{"formula": "ZnBeSi2P4", "sg": "No. 82", "case": "silicon-on-beryllium antisite", "xc": "r2SCAN with HSE06 band edges", "remark": "further charges may be stable", "emission FWHM at 300 K for hole capture in charge state +1 [eV]": 0.29}
{"formula": "Na5Hf2F13", "sg": "C2/m", "case": "Mg on Na's site, site 4i at 0.16 0 0.43", "xc": "r2SCAN with HSE06 band edges", "remark": "further charges may be stable", "emission FWHM at 300 K for hole capture in charge state 0 [eV]": 0.77}
{"formula": "BaAg2MgV2O8", "sg": "P-3", "case": "Ba on Ag's site", "xc": "r2SCAN with HSE06 band edges", "remark": "further charges may be stable", "emission FWHM at 300 K for hole capture in charge state 0 [eV]": 0.64}
{"formula": "Sn2CaF6", "sg": "No. 2", "case": "antimony substituting for tin, on the 2i (0.49, 0.24, 0.13) site", "xc": "r2SCAN+rVV10 with HSE06 band edges", "remark": "further charges may be stable", "emission FWHM at 300 K for hole capture in charge state -1 [eV]": 0.60}
{"formula": "moissanite-6H (SiC)", "case": "carbon vacancy, Wyck. 2b, frac. coords. 1/3 2/3 0.04", "xc": "HSE", "remark": "further charges may be stable", "emission FWHM at 300 K for hole capture in charge state +1 [eV]": 0.51}
{"formula": "alpha-Si3N4", "sg": "No. 159", "case": "nitrogen vacancy, 2a (0, 0, 0.29)", "xc": "HSE", "emission FWHM at 300 K for hole capture in charge state -1 [eV]": 0.69}
{"formula": "Al4P6S18", "sg": "No. 5", "case": "bromine substituting for sulfur, Wyckoff position 4c at (0.08, 0.02, 0.76)", "xc": "r2SCAN+rVV10 with HSE06 band edges", "emission FWHM at 300 K for hole capture in charge state 0 [eV]": 0.53}
{"formula": "MnP4", "sg": "Cc", "case": "interstitial H", "xc": "r2SCAN with HSE06 band edges", "emission FWHM at 300 K for hole capture in charge state 0 [eV]": 0.37}
{"formula": "PdGeSeS2", "sg": "No. 12", "case": "palladium-on-germanium antisite", "xc": "r2SCAN+rVV10 with HSE06 band edges", "luminescence band width at 300 K for capture of an electron by the defect with charge 0 [eV]": 0.25}
{"formula": "In6TeO12", "sg": "R-3", "case": "Mg on In's site", "xc": "r2SCAN with HSE06 band edges", "luminescence band width at 300 K for capture of an electron by the defect with charge 0 [eV]": 0.60}
{"formula": "Ti2BaO5", "sg": "No. 62", "case": "chlorine substituting for oxygen, Wyckoff position 4c at (0.1, 0.25, 0.92)", "xc": "r2SCAN with HSE06 band edges", "remark": "further charges may be stable", "emission FWHM at 300 K for hole capture in charge state 0 [eV]": 0.62}
{"formula": "ScSbTe3", "sg": "No. 62", "case": "scandium self-interstitial", "xc": "r2SCAN+rVV10 with HSE06 band edges", "emission FWHM at 300 K for hole capture in charge state +2 [eV]": 0.25}
{"formula": "marcasite FeS2", "sg": "No. 58", "case": "nitrogen substituting for sulfur", "xc": "r2SCAN with HSE06 band edges", "luminescence band width at 300 K for capture of an electron by the defect with charge 0 [eV]": 0.29}
{"formula": "SrCuSbOSe2", "sg": "P21/m", "case": "La on Sr's site", "xc": "r2SCAN with HSE06 band edges", "emission FWHM at 300 K for hole capture in charge state -1 [eV]": 0.37}
{"formula": "Hf3ZrO8", "sg": "P1", "case": "interstitial Hf", "xc": "r2SCAN with HSE06 band edges", "remark": "further charges may be stable", "emission FWHM at 300 K for hole capture in charge state +3 [eV]": 0.70}
{"formula": "InLi4AsO6", "sg": "No. 5", "case": "molybdenum substituting for arsenic", "xc": "r2SCAN with HSE06 band edges", "remark": "further charges may be stable", "emission FWHM at 300 K for hole capture in charge state 0 [eV]": 0.71}